Cd2Y [Fd-3m] | GGA-PBEsol | volume of the conventional unit cell: 553.0 Å³ | number of formula units Z: 8
CoFe [Pm-3m] | DFT-LDA | volume of the conventional unit cell: 21.10 Å³ | number of atoms in the cell: 2 | volume per atom: 10.55 Å³